rSCAN predicts that tetragonal NbCu₂Al in #99 has a cell volume of 55.74 Å³ and a number of formula units Z of 1.